{"formula": "cubic Mn7O12", "sg": "No. 204", "xc": "r²SCAN+U", "K_0 [GPa]": 207}
{"formula": "trigonal CaAgGaF6", "sg": "No. 163", "xc": "r²SCAN", "main component V_zz of the EFG tensor at Ag [×10²¹ V/m²]": 2.33, "asymmetry parameter of the electric field gradient at Ag": 0.00, "main component V_zz of the EFG tensor at Ca [×10²¹ V/m²]": 3.32, "asymmetry parameter of the electric field gradient at Ca": 0.00, "magnitude of the Ca quadrupole coupling constant [MHz]": 3.28, "highest zero-field quadrupole resonance frequency of the Ca nuclei [MHz]": 0.702}